Computed values

CdZn3Al8S16 [R3m] was studied in r2SCAN+SOC, where its valence spin splitting equals 0.00 meV and its conduction spin splitting equals 0.00 meV. Within r2SCAN+SOC, potassium orthostannate (K₄SnO₄) [P1̄, #2] is found to have a valence spin splitting of 0.00 meV, a valence spin splitting coefficient α of 0.00 eV Å, a conduction spin splitting of 0.00 meV and a conduction spin splitting coefficient α of 0.00 eV Å.